K3MgPu2O9 (P-3m1)
functional: r²SCAN
volume of the conventional unit cell (Z = 1): 212.4 Å³